First-principles data

* cubic Ag2 Cd1 Zn1 (#225): r2SCAN total magnetic moment 0.00 μB/formula unit
* La2ScBC3 (P4/mmm): r2SCAN total magnetic moment 0.00 μB/formula unit
* RbNiV2O7 (P2/c): r2SCAN (remark: another spin order may be lower) total magnetic moment 1.00 μB/formula unit
* Ni3Si (Pm-3m): RPBE total magnetic moment 0.00 μB/formula unit
* monoclinic C4 Ta5 Ti1 (#12): r2SCAN total magnetic moment 0.00 μB/formula unit
* LaMnCuGe2 (I-4m2): r2SCAN total magnetic moment 4.02 μB/formula unit
* tetragonal Co1 In5 Sr1 (#123): r2SCAN total magnetic moment 0.00 μB/formula unit
* Li7BaZn (Pmm2): PBEsol total magnetic moment 0.00 μB/formula unit
* hexagonal Fe1 Ni2 (#189): LDA (remark: another spin order may be lower) total magnetic moment 3.95 μB/formula unit
* TlPbBi (Imm2): r2SCAN total magnetic moment 0.00 μB/formula unit
* tetragonal Ca1 Ga2 S4 (#82): r2SCAN+rVV10 total magnetic moment 0.00 μB/formula unit
* rhombohedral F6 K1 Ru1 (#148): HSE06 (remark: other calculations of this phase find no net moment) total magnetic moment 3.00 μB/formula unit